* trigonal Co5Pd (P-3m1): PBEsol cell volume V 134.6 Å³, number of formula units Z 2
* CoTi3Se6 (R-3): r2SCAN cell volume V (hexagonal axes, Z = 3) 597.0 Å³, volume per atom 19.90 Å³
* trigonal Ga3As2Sb (P3m1): SevenNet-0 (machine-learned potential) cell volume V (6 atoms) 154.1 Å³, volume per atom 25.68 Å³
* cubic RhAl3 (Pm-3n): SCAN cell volume V (8 atoms) 114.1 Å³, volume per atom 14.27 Å³
* CoAgRu6 (P2/m): PBEsol cell volume V (8 atoms) 107.6 Å³
* ferroelectric lithium niobate (R3c): PBE cell volume V (hexagonal axes, Z = 6) 325.6 Å³
* cubic K2SiH6 (potassium hexahydridosilicate) (Fm-3m): mBEEF cell volume V (36 atoms) 499.1 Å³, volume per atom 13.86 Å³
* elpasolite cesium silver bismuth chloride: HSEsol cell volume V 1226 Å³, number of atoms in the cell 40
* CaCoS2O8 (C2/m): HSE06 cell volume V 302.4 Å³, number of atoms in the cell 24
* orthorhombic PdNi3 (Pmmm): MACE-MPA-0 (machine-learned potential) cell volume V 48.55 Å³, number of atoms in the cell 4, volume per atom 12.14 Å³
* hexagonal BaCu2 (P6/mmm): PBE cell volume V 75.39 Å³, number of atoms in the cell 3
* rock-salt CaS (Fm-3m): r2SCAN+rVV10 cell volume V 182.7 Å³, number of atoms in the cell 8
* tetragonal BaZnAl3 (I-4m2): r2SCAN cell volume V (10 atoms) 231.3 Å³
* monoclinic NbWCN (Pm): PET-MAD-S 1.6 (machine-learned potential) cell volume V 102.9 Å³, number of formula units Z 2, volume per atom 12.87 Å³
* Ge2Te3 (P-31m): r2SCAN+rVV10 cell volume V (Z = 2) 296.3 Å³, volume per atom 29.63 Å³
* monoclinic Mg5Ni3 (C2/c): r2SCAN cell volume V 512.3 Å³, number of atoms in the cell 32